{"formula": "Y2CoRu3P4", "sg": "C222, no. 21", "xc": "PET-OMat-S (machine-learned potential)", "unit cell volume [Å³]": 304.7, "number of atoms in the cell": 20}
{"formula": "CsMoF4", "sg": "Pmna, no. 53", "xc": "PBE", "unit cell volume (12 atoms) [Å³]": 233.9, "volume per atom [Å³]": 19.49}
{"formula": "ZnPbSn2Te4", "sg": "P2/m, no. 10", "xc": "HSE06", "unit cell volume [Å³]": 244.5, "number of atoms in the cell": 8, "volume per atom [Å³]": 30.56}
{"formula": "CaReN3", "sg": "C2/c, no. 15", "xc": "r²SCAN", "unit cell volume [Å³]": 619.2, "number of atoms in the cell": 40}
{"formula": "MoNi2ZnP3", "sg": "Pm, no. 6", "xc": "r²SCAN+rVV10", "unit cell volume [Å³]": 192.2, "number of formula units Z": 2, "volume per atom [Å³]": 13.73}
{"formula": "Ba2Mg2B2TeO10", "sg": "Cmce, no. 64", "xc": "r²SCAN", "unit cell volume [Å³]": 833.7, "number of formula units Z": 4, "volume per atom [Å³]": 12.26}
{"formula": "SbO2F", "sg": "Cc, no. 9", "xc": "r²SCAN", "unit cell volume [Å³]": 200.6, "number of atoms in the cell": 16}
{"formula": "Mo2MnRu3Zn2", "sg": "Pn-3m", "xc": "r²SCAN", "unit cell volume (Z = 2) [Å³]": 224.3}
{"formula": "YSc5N6", "sg": "C2/m, no. 12", "xc": "PBE", "unit cell volume (24 atoms) [Å³]": 289.8, "volume per atom [Å³]": 12.08}
{"formula": "potassium sulfide (K2S)", "sg": "Fm-3m, no. 225", "xc": "r²SCAN", "unit cell volume (12 atoms) [Å³]": 406.9}
{"formula": "YRe2GeC", "sg": "Cmcm, no. 63", "xc": "PBEsol", "unit cell volume [Å³]": 317.5, "number of formula units Z": 4}
{"formula": "SnSiO4", "sg": "P2, no. 3", "xc": "PBEsol", "unit cell volume [Å³]": 251.8, "number of atoms in the cell": 18}
{"formula": "stannite copper cadmium tin selenide", "sg": "I-42m, no. 121", "xc": "PET-OMat-S (machine-learned potential)", "unit cell volume (16 atoms) [Å³]": 405.3}
{"formula": "C16H8N2", "sg": "P-1", "xc": "r²SCAN+D3(BJ)", "unit cell volume (Z = 1) [Å³]": 262.5}
{"formula": "β-Y2Si2O7", "sg": "C2/m", "xc": "PBEsol", "unit cell volume [Å³]": 284.9, "number of formula units Z": 2}
{"formula": "Ti6GaSn2", "sg": "P-62m", "xc": "AM05", "unit cell volume (Z = 1) [Å³]": 159.4, "volume per atom [Å³]": 17.72}
{"formula": "Ba3Ni4Sb6", "sg": "C2/m, no. 12", "xc": "r²SCAN+rVV10", "unit cell volume [Å³]": 675.5, "number of atoms in the cell": 26}
{"formula": "silicon carbide (SiC)", "sg": "P3m1, no. 156", "xc": "LDA", "unit cell volume [Å³]": 61.78, "number of formula units Z": 3, "volume per atom [Å³]": 10.30}
{"formula": "NbNi3Zn2Sb3", "sg": "Imm2, no. 44", "xc": "PBE", "unit cell volume [Å³]": 321.3, "number of atoms in the cell": 18}
{"formula": "TlTi8Nb8Sb7O48", "sg": "P1, no. 1", "xc": "r²SCAN", "unit cell volume [Å³]": 887.8, "number of formula units Z": 1}
{"formula": "Ga2Al3AsSb4", "sg": "Cm, no. 8", "xc": "r²SCAN+D3(BJ)-ATM", "unit cell volume [Å³]": 550.9, "number of formula units Z": 2}
{"formula": "Ag2SiS3", "sg": "Cmc21, no. 36", "xc": "LDA", "unit cell volume [Å³]": 477.2, "number of formula units Z": 4}
{"formula": "SnGeS3", "sg": "P21/c, no. 14", "xc": "r²SCAN+rVV10", "unit cell volume [Å³]": 487.7, "number of atoms in the cell": 20}
{"formula": "CrZrO3", "sg": "Pnma, no. 62", "xc": "r²SCAN", "remark": "not the ground state", "unit cell volume (Z = 4) [Å³]": 238.7}
{"formula": "Ba4AsNI2", "sg": "P2/m, no. 10", "xc": "r²SCAN+rVV10", "unit cell volume (Z = 1) [Å³]": 291.0}
{"formula": "K2PtS2", "sg": "Immm, no. 71", "xc": "PBEsol", "unit cell volume [Å³]": 234.3, "number of atoms in the cell": 10}
{"formula": "Sr2GdOsO6", "sg": "C2/m, no. 12", "xc": "r²SCAN", "unit cell volume [Å³]": 282.2, "number of formula units Z": 2}
{"formula": "AlMo", "sg": "R-3m, no. 166", "xc": "HSE06", "unit cell volume (hexagonal axes) [Å³]": 91.95, "number of formula units Z": 3, "volume per atom [Å³]": 15.32}
{"formula": "Ba3Sr4Ge13", "sg": "P21/m, no. 11", "xc": "r²SCAN", "unit cell volume [Å³]": 1083, "number of atoms in the cell": 40}
{"formula": "Fe2Bi3SbF16", "sg": "Cm, no. 8", "xc": "HSE06", "unit cell volume (44 atoms) [Å³]": 663.3, "volume per atom [Å³]": 15.07}
{"formula": "Mn6FeCo5", "sg": "Immm, no. 71", "xc": "MACE-MPA-0 (machine-learned potential)", "unit cell volume [Å³]": 283.7, "number of atoms in the cell": 24, "volume per atom [Å³]": 11.82}
{"formula": "CsAuO2", "sg": "Cmcm, no. 63", "xc": "r²SCAN+rVV10", "unit cell volume (16 atoms) [Å³]": 379.5}